First-principles data

compound & space group & system & method & result & experiment \\
\hline
GaCoRh$_2$ & P4/mmm, No. 123 & - & r2SCAN + SOC & spin magnetization μ₀M 0.68 T & - \\
ordered Si$_{0.5}$Ge$_{0.5}$ & P6$_3$mc, No. 186 & under biaxial strain of -0.5% in the (10$\bar{1}$0) plane & revTPSS & volume 21.3 Å^3/atom & - \\
CrO(PO4) & Pnma & - & r2SCAN+U and HSE06 & frequency ω of the strongest infrared-active mode 949 cm⁻¹; integrated molar absorption coefficient of the strongest IR band 2542 km/mol; total integrated IR intensity 8052 km/mol; highest LO frequency of the IR-active modes 1189 cm⁻¹ & - \\
Li3Eu2NbN4 & C2/c & - & DFT (r2SCAN) & hole effective mass at 8° from the normal to the ab plane 22 m_e; effective mass of holes in the b direction 22 m_e; effective hole mass along a direction 8° from the a axis 42 m_e & - \\
NiIrSr & Imma, No. 74 & -1.6% strain applied along the [100] axis & hybrid DFT (HSE06) & volume 17.7 Å^3/atom & - \\
FeSbTe & P2$_1$/c, No. 14 & - & DFT (r2SCAN) & magnetic moment 0.00 μB per atom & - \\
Al$_4$Ag$_3$MgLa$_2$ & P$\bar{4}$m2, No. 115 & - & DFT (r2SCAN) & shear modulus G 35.8 GPa; Young's modulus E 92.6 GPa; transverse contraction ratio 0.29; D$_{calc}$ 5.56 g/cm^3; bulk modulus B 74.6 GPa; universal elastic anisotropy index 0.49 & - \\
Gd$_3$NCl$_6$ & P$\bar{1}$, No. 2 & - & DFT (r2SCAN) & bulk/shear modulus ratio 1.65; longitudinal acoustic velocity 3.64 km/s; transverse sound velocity 2.11 km/s; average sound velocity 2.34 km/s; Debye temperature 240 K; κ$_{min}$ 0.52 W/m-K & - \\
Li$_2$B$_2$O$_8$H$_4$ & P2$_1$/c, No. 14 & - & r2SCAN+rVV10 & average on-site force constant of Li 67 N/m; average on-site force constant of H 262 N/m; average on-site force constant of B 559 N/m; average on-site force constant of O 411 N/m & - \\
Co$_2$Si$_3$ & P$\bar{4}$c2, No. 116 & - & N12 & electronic DOS in a window of about ±0.4 eV centered on the Fermi energy 0.634 states/eV per atom & - \\
beta-UO$_3$ & - & - & optB88-vdW & E$_{form}$ -3.18 eV atom⁻¹ & formation enthalpy -1225 kJ/mol (β, 298 K) \\
Tl2SiSe3 & P-1 & -2.4% biaxial strain in the (001) plane & DFT (r2SCAN) & lowest optical phonon frequency at Γ (imaginary shown as negative) 25.54 cm⁻¹ & - \\
Pt$_7$CaSb$_2$P$_2$ & I4/mmm, No. 139 & - & DFT (r2SCAN) & DOS at E$_F$ 0.45 per eV per atom & - \\
Ca4HgBr8 & C2/m & - & r2SCAN+rVV10 & energy above hull (E$_{hull}$) 37 meV/atom; cohesive energy per atom 3.74 eV atom⁻¹; D$_{calc}$ 3.81 g/cm^3; DFT+SOC formation energy -2.074 eV atom⁻¹ & - \\
ordered Mg$_{0.25}$Cd$_{0.25}$Zn$_{0.5}$Se & I$\bar{4}$2m, No. 121 & Se vacancy defect & r2SCAN+rVV10 with HSE06 band edges & (2+/0) CTL above the VBM 1.15 eV; (2+/0) CTL below the CBM 1.28 eV & - \\
LaRhCuSi2 & I-4m2 & - & DFT (r2SCAN) & La 5d partial density of states at the Fermi level per eV per La atom 0.74; La 4f partial density of states at the Fermi level per eV per La atom 0.082; Rh 4d partial density of states at the Fermi level per eV per Rh atom 1.07; Cu 3d partial density of states at the Fermi level per eV per Cu atom 0.21; Si 3p partial density of states at the Fermi level per eV per Si atom 0.42 & - \\